Computed values

r2SCAN+rVV10 run on Ag₂HgSiS₄ [Pmn2₁] (remark: doubtful: it includes the strain energy of another functional's geometry) finished: formation energy = -0.5 eV/atom